1. (112) V2W surface (Cmme): r²SCAN γ_surf 3.1 J/m²
2. half-Heusler HfPdSn: r²SCAN density 10.60 g/cm³, energy above the convex hull of competing phases -172 meV per atom, cohesive energy of the solid 5.35 eV per atom
3. MgNiO2 (P4/mmm), temperature: 300, grain: 20: r2SCAN+U (remark: without scattering by spins) maximum directional κ_L at 300 K from the r2SCAN+U phonon Boltzmann transport equation 46.79 W/m·K, directionally averaged isotopically pure lattice thermal conductivity κ_lat at 300 K from the Boltzmann transport equation with r²SCAN+U 48.01 W/m·K, κ_L along a at 300 K (BTE, r2SCAN+U) 46.79 W/m·K, lattice thermal conductivity along the b axis at 300 K (BTE, r2SCAN+U) 46.79 W/m·K, κ_ph ∥ c (300 K, BTE, r2SCAN with Hubbard U) 42.57 W/m·K
4. A15 V3Ir (Pm-3n): r²SCAN bulk resistivity at room temperature 17 μΩ-cm
5. LaAuSb (P6_3/mmc), p-type conduction: r2SCAN+SOC (remark: The undoped crystal's own electrons and holes change the coefficient by 10 μV/K or more up to 10²⁰ per cm³ at 300 K, up to 10²⁰ at 600 K and up to 10²⁰ at 900 K, and the second set's often at heavier doping and lower temperature too. Those values, of which some even have their sign reversed, hang on the overlap, and on giving electrons and holes the same relaxation time. r2SCAN can close a real gap) maximum S²σ/τ at 600 K 4.8 ×10¹⁰ W/(m K² s)
6. (001) SrLa2RhO6 surface (P2_1/c), O termination above O and SrRh and, on the other side, O termination above 2 La: r²SCAN mean surface excess energy per unit area 1.05 J/m², average isotropic surface stress (positive = tensile) 0.3 N/m
7. Y3CuGeSe7 (P63): r²SCAN average electron effective mass 0.52 m_e
8. VMnIr6 (P4/mmm): r²SCAN compression modulus 315 GPa
9. PbGaIO6 (P312): r²SCAN ΔE(VB1–VB2) 1.13 eV
10. BiMg2IrO8 (Cmmm): r²SCAN magnitude of the Mg quadrupole coupling constant 2.92 MHz, highest Mg NQR frequency 0.867 MHz
11. CaPtIrO6 (P-31c), at 300 K: r²SCAN phonon thermal conductivity 13 W/m·K, isotopically pure lattice thermal conductivity 13 W/m·K, lattice thermal conductivity of a polycrystal with 100 nm grains 8.4 W/m·K, phonon thermal diffusivity D_ph 5.2 mm²/s, isochoric heat capacity Cv 2.39 MJ/(m³ K), heat-capacity-weighted anharmonic linewidth (% of frequency) 0.86
12. Ca2NAt (R-3m): r²SCAN max. phonon frequency 456 cm⁻¹, highest Γ-point LO phonon wavenumber 454 cm⁻¹, mean phonon frequency 188 cm⁻¹, T_D derived from the average phonon frequency 362 K, largest phonon band gap 6 cm⁻¹, zero-point vibrational energy (ZPVE) 35.0 meV per atom
13. RbSb2 (C2/m): r2SCAN+rVV10 atomic volume 40 Å³ per atom
14. Mn2RhGa (F-43m), Sn substituting for Ga, 1 in 8: r²SCAN (remark: not the ground state) density of states within about 0.4 eV of the Fermi energy 0.304 states/eV per atom, spin polarization near the Fermi level 31.65 %, total magnetic moment per cell 65.03 μ_B, maximum spin magnetic moment on a single atom 4.016 μ_B
15. ZnIn2SnP4 (I-42m): r²SCAN (remark: signs depend on the cell's orientation) electrooptic constant r63 -2.48 pm/V, electrooptic constant r41 -2.47 pm/V
16. Zr4SnC2Bi (P-6m2): r²SCAN imaginary part of the interband dielectric function at 0.5 eV 43, imaginary part of the interband dielectric function at 0.75 eV 39, imaginary part of the interband dielectric function at 1 eV 32, imaginary part of the interband dielectric function at 1.25 eV 21, imaginary part of the interband dielectric function at 1.5 eV 17, imaginary part of the interband dielectric function at 2 eV 14
17. Sc2HfCo (Cmcm): r²SCAN N(E_F) including spin-orbit coupling 0.68 per eV per atom, E_coh with spin-orbit coupling 4.79 eV per atom
18. Hf3Zr3CrBi2 (P-62m): r2SCAN+SOC orbital moment μ_L of Hf for spins parallel to the c axis -0.004 μ_B, orbital moment μ_L of Zr for spins parallel to the c axis -0.003 μ_B, orbital contribution to the Hf magnetic moment with spins oriented along the a axis -0.003 μ_B, orbital contribution to the Cr magnetic moment with spins oriented along the a axis -0.044 μ_B
19. NaAlS2 (I-42d): PET-OMat-S (machine-learned potential) elastic stiffness c44 24.16 GPa, ν (Hill average) 0.346, polycrystalline longitudinal elastic wave velocity v_l 5.143 km/s, transverse sound velocity v_t of the polycrystalline aggregate 2.493 km/s, elastic-constant Debye temperature T_D 292.5 K
20. NaAgMg2Br6 (C2/c): r2SCAN+rVV10 electric field gradient (EFG) V_zz at magnesium nuclei -0.85 ×10²¹ V/m², electric field gradient asymmetry η at the magnesium nucleus 0.67, magnitude of the Mg quadrupole coupling constant 4.08 MHz, highest Mg NQR frequency 1.14 MHz
21. Sr2SiF8 (C2/m), uniaxial [001] strain of +2%: GGA-PBEsol lowest zone-center optical phonon frequency (negative if imaginary) 76.93 cm⁻¹
22. AgAlTeSe (I2_12_12_1), Te vacancy defect (Vac_Te): r2SCAN+rVV10 with HSE06 band edges (remark: further charges may be stable) ZPL for capture of a valence-band hole (initial charge state -2) 1.41 eV, reorganisation energy λ for hole capture by a centre of charge -2 0.46 eV, vertical emission energy for radiative hole capture by the -2 state 0.94 eV, 300 K emission peak width (FWHM) for capture of a VBM hole by the -2 charge state 0.37 eV
23. C32H37BrO5 (P1): r2SCAN+rVV10 ΔE_f -0.2 eV per atom
24. RhSbAs (P2_1/c): r²SCAN atomic volume 20 Å³ per atom
25. BiScTeO6 (P-31c), electrons: r2SCAN+SOC highest power factor normalised by the relaxation time at 300 K with a Seebeck coefficient of magnitude no less than 100 microvolts per K 3.5 ×10¹⁰ W/(m K² s)
26. Y3Ru3Ga (Cmcm): r²SCAN Ga 4p PDOS per atom integrated over occupied states 2.2, Ga 4p-band center vs. E_F (occupied states) -2.76 eV
27. ZnIn2SeS3 (P2/m), holes: r2SCAN+SOC S at carrier concentration 1e+18 cm⁻³ and T = 900 K 696 uV/K, S at carrier concentration 1e+19 cm⁻³ and T = 900 K 498 uV/K, S at carrier concentration 1e+20 cm⁻³ and T = 900 K 305 uV/K, S at carrier concentration 1e+21 cm⁻³ and T = 900 K 139 uV/K
28. Ca4Ni (Pm-3m): MACE-MPA-0 (machine-learned potential) lowest zone-center optical phonon frequency (negative if imaginary) 58.71 cm⁻¹
29. Hf3O3N2 (Cm): r²SCAN highest linear electro-optical (Pockels) coefficient 2.10 pm/V, largest EO figure of merit n³r 24.3 pm/V, highest n³r normalized by the relative permittivity in the field direction 1.39 pm/V
30. Hf2Mn3Ge (P63/mmc): r²SCAN theoretical energy gap 0.0 eV
31. (011) Li2Mn2GeO5 surface (Imm2): r²SCAN (remark: may be polar) γ_surf 0.7 J/m²
32. Fr5HBr4 (I4/m): r²SCAN atomic volume 49 Å³ per atom